Calculated properties

r2SCAN run on AgGaI₄ (Cmcm) finished: unit cell volume = 914.2 Å³, number of atoms in the cell = 24
SevenNet-l3i5 (machine-learned potential) run on Mg₁₄ZnSb (P6̄m2) finished: unit cell volume = 358.3 Å³, number of formula units Z = 1